Simulation summary

- TiSbS3 (Pnma): HSE06 calculated band gap 0.81 eV
- ReTe2Cl12 (P-1, No. 2): r2SCAN+rVV10 shifted to the HSE06 gap refractive index at 589 nm at 24° to the c axis 2.14, index of refraction at 19° to the a-axis for a wavelength of 589 nm 2.26, n (λ = 589 nm, E at 36° to b) 2.28
- film of Pnma ZrPtGe(001) on P-3m1 SnSe2(0001): r2SCAN+rVV10 (remark: this method failed a lab check: work of separation) work of separation (WoS) 1.70 J/m^2
- Rh2AuTe4 (C2/m, No. 12): r²SCAN mean imaginary dielectric constant ε₂ due to interband transitions at wavelengths of 800 to 2500 nm 28
- Ir3Mn (I4/mmm, No. 139): r²SCAN shear elastic modulus 168 GPa, tensile modulus 421 GPa, Poisson coefficient 0.26, ρ 18.8 g/cm³, K 289 GPa, AU 0.41
- ScBiS2 (P2/c, No. 13): r2SCAN+rVV10 closest Sc–S contact distance 2.55 angstrom, closest Bi–S contact distance 2.77 angstrom
- CuAlGeS4 (I-4), Cu vacancy: DD-RSH-CAM (0/-1) acceptor level above the valence band 1.25 eV, (0/-1) acceptor level below the conduction band 2.42 eV
- V3WSi2C2 (P3m1), on the lattice of V3WAl2C2: AM05+SOC mean density of states in a window of roughly ±0.2 eV centred on EF 0.818 states/eV per atom
- Sr2Fe2O5 (Ima2): r2SCAN+U shear elastic modulus 57.2 GPa, tensile modulus 149 GPa, Poisson coefficient 0.31, ρ 4.98 g/cm³, K 128 GPa, AU 0.25
- amorphous AlN, Ge on Al's site, mean over sites: HSE06 (remark: this method missed its lab check in oxides; a learned potential made the glass; only 2 of 6 sites gave a value) vertical charge transition level above the VBM, charge +1 to 0 3.45 eV, vertical (Franck–Condon) +1 → 0 transition level below the CBM 0.09 eV
- PdCoBiO6 (P-31c, No. 163): r2SCAN+U imaginary part of the interband dielectric function at 0.5 eV 6.5, imaginary part of the interband dielectric function at 0.75 eV 8.8, imaginary part of the interband dielectric function at 1 eV 11, imaginary part of the interband dielectric function at 1.25 eV 13, imaginary part of the interband dielectric function at 1.5 eV 12, imaginary part of the interband dielectric function at 2 eV 4.4
- Co7Li9O16 (P-1, No. 2): r2SCAN+U closest Co–O contact distance 1.83 angstrom, closest Li–O contact distance 1.99 angstrom